formula & space group & theory & unit cell volume [Å³] & number of formula units Z \\
\hline
SrMgCr(PO$_{4}$)$_{2}$ & P$\bar{1}$, #2 & r²SCAN+U & 308.6 & 2 \\